Computed values

We ran PET-OMat-S (machine-learned potential) on HfCu2As2 [P-3m1] and found that its conventional cell volume is 86.24 Å³ and its number of formula units Z is 1.
We ran DFT-LDA on InBaP [I4_1md] and found that its conventional cell volume (Z = 4) is 340.2 Å³ and its volume per atom is 28.35 Å³.
When TiCaNP [R3m] is calculated with DFT (PBE), the conventional cell volume (hexagonal axes, Z = 3) is 180.9 Å³ and the volume per atom is 15.07 Å³.
When eta-Sn4Au [Ccce] is calculated with optB88-vdW, the conventional cell volume is 557.4 Å³ and the number of formula units Z is 4.